Computed values

Within r2SCAN, Ti₆VNi₅ in P2/m is found to have a principal EFG component Vzz at the V site of -2.00 ×10²¹ V/m², a vanadium electric field gradient (EFG) asymmetry parameter of 0.55, a magnitude of the V quadrupole coupling constant of 2.51 MHz and a highest V NQR frequency of 0.521 MHz.

Within r2SCAN, Sc5RuIn4 in P4/mmm is found to have a principal EFG component Vzz at the Ru site of 8.98 ×10²¹ V/m², a ruthenium electric field gradient (EFG) asymmetry parameter of 0.00, a magnitude of the Ru quadrupole coupling constant of 99.9 MHz and a highest Ru NQR frequency of 30.0 MHz.

Within r2SCAN, Ti₂Ta₈Ru in C2/m is found to have a principal EFG component Vzz at the Ti site of -0.45 ×10²¹ V/m², a titanium electric field gradient (EFG) asymmetry parameter of 0.98, a magnitude of the Ti quadrupole coupling constant of 2.70 MHz, a highest Ti NQR frequency of 0.519 MHz, a principal EFG component Vzz at the Ru site of 1.02 ×10²¹ V/m² and a ruthenium electric field gradient (EFG) asymmetry parameter of 0.66.

Within r2SCAN, Ca₄MgZn₂ in R3̄m is found to have a principal EFG component Vzz at the Mg site of -0.02 ×10²¹ V/m², a principal EFG component Vzz at the Zn site of 1.07 ×10²¹ V/m², a zinc electric field gradient (EFG) asymmetry parameter of 0.00, a magnitude of the Zn quadrupole coupling constant of 3.17 MHz and a highest Zn NQR frequency of 0.950 MHz.

V₅W₂Cr₂ in P1̄ was studied in r2SCAN, where its principal EFG component Vzz at the W site equals -7.82 ×10²¹ V/m², its tungsten electric field gradient (EFG) asymmetry parameter equals 0.42, its principal EFG component Vzz at the Cr site equals 0.55 ×10²¹ V/m², its chromium electric field gradient (EFG) asymmetry parameter equals 0.29, its magnitude of the Cr quadrupole coupling constant equals 2.01 MHz and its highest Cr NQR frequency equals 1.02 MHz.

Cu₂Au₂Sb in P4/mbm was studied in r2SCAN, where its principal EFG component Vzz at the Cu site equals 2.40 ×10²¹ V/m², its copper electric field gradient (EFG) asymmetry parameter equals 0.34, its magnitude of the Cu quadrupole coupling constant equals 12.8 MHz, its highest Cu NQR frequency equals 6.50 MHz, its principal EFG component Vzz at the Sb site equals 12.2 ×10²¹ V/m² and its antimony electric field gradient (EFG) asymmetry parameter equals 0.00.

BaInGa in P6̄m2 was studied in r2SCAN, where its principal EFG component Vzz at the Ba site equals -2.27 ×10²¹ V/m², its barium electric field gradient (EFG) asymmetry parameter equals 0.00, its magnitude of the Ba quadrupole coupling constant equals 13.0 MHz, its highest Ba NQR frequency equals 6.48 MHz, its principal EFG component Vzz at the In site equals 4.62 ×10²¹ V/m² and its indium electric field gradient (EFG) asymmetry parameter equals 0.00.

Within r2SCAN, Hf₃Zr₃CuSb₂ in P6̄2m is found to have a principal EFG component Vzz at the Hf site of -15.0 ×10²¹ V/m², a hafnium electric field gradient (EFG) asymmetry parameter of 0.93, a magnitude of the Hf quadrupole coupling constant of 1221 MHz, a highest Hf NQR frequency of 238 MHz, a principal EFG component Vzz at the Zr site of 3.21 ×10²¹ V/m² and a zirconium electric field gradient (EFG) asymmetry parameter of 0.36.

K₅AgP₂ in P6₃/mmc was studied in r²SCAN+rVV10, where its principal EFG component Vzz at the Ag site equals -25.4 ×10²¹ V/m², its silver electric field gradient (EFG) asymmetry parameter equals 0.00, its principal EFG component Vzz at the P site equals 2.05 ×10²¹ V/m² and its phosphorus electric field gradient (EFG) asymmetry parameter equals 0.00.

KGd₂CuMo₄O₁₆ in C2/c was studied in r2SCAN, where its principal EFG component Vzz at the K site equals -2.55 ×10²¹ V/m², its potassium electric field gradient (EFG) asymmetry parameter equals 0.63, its magnitude of the K quadrupole coupling constant equals 3.71 MHz, its highest K NQR frequency equals 1.97 MHz, its principal EFG component Vzz at the Gd site equals -4.98 ×10²¹ V/m² and its gadolinium electric field gradient (EFG) asymmetry parameter equals 0.54.

Within r2SCAN, ordered Sr₀.₅Ca₀.₅TcO₄ in I4̄ is found to have a principal EFG component Vzz at the Sr site of -0.64 ×10²¹ V/m², a strontium electric field gradient (EFG) asymmetry parameter of 0.00, a magnitude of the Sr quadrupole coupling constant of 4.69 MHz, a highest Sr NQR frequency of 0.782 MHz, a principal EFG component Vzz at the Ca site of -0.20 ×10²¹ V/m² and a calcium electric field gradient (EFG) asymmetry parameter of 0.00.

Within r2SCAN, BaAuZn in P-6m2 is found to have a principal EFG component Vzz at the Ba site of -6.41 ×10²¹ V/m², a barium electric field gradient (EFG) asymmetry parameter of 0.00, a magnitude of the Ba quadrupole coupling constant of 36.6 MHz, a highest Ba NQR frequency of 18.3 MHz, a principal EFG component Vzz at the Zn site of 7.52 ×10²¹ V/m² and a zinc electric field gradient (EFG) asymmetry parameter of 0.00.